Calculated properties

According to r²SCAN shifted to the HSE06 gap, Sr2CaMoO6 in P21/c has a refractive index for 589 nm light polarised at an angle of 55° to the a-axis of 2.18, a refractive index along the b axis at 589 nm of 2.19 and a refractive index at 20° from [001] at a wavelength of 589 nm of 2.19.

At the r²SCAN shifted to the HSE06 gap level, monoclinic Ag2 O7 Ru2 in C2/m shows a n(589 nm) nearly ⊥ ab of 3.25, a refractive index along the b axis at 589 nm of 3.07 and a refractive index for 589 nm light polarised at an angle of 3° to the a-axis of 4.44.

At the r²SCAN+U+rVV10 shifted to the HSE06 gap level, monoclinic Br2 Cl2 W1 in C2/m shows a refractive index for 589 nm light polarised at an angle of 34° to the a-axis of 2.24, a refractive index at 35° from [001] at a wavelength of 589 nm of 2.65 and a refractive index along the b axis at 589 nm of 2.81.

At the r²SCAN shifted to the HSE06 gap level, tetragonal La2 O2 Pt1 in I4/mmm shows an ordinary index n_o at 589 nm (E ⊥ c) of 2.06 and a n_c(589 nm) of 3.29.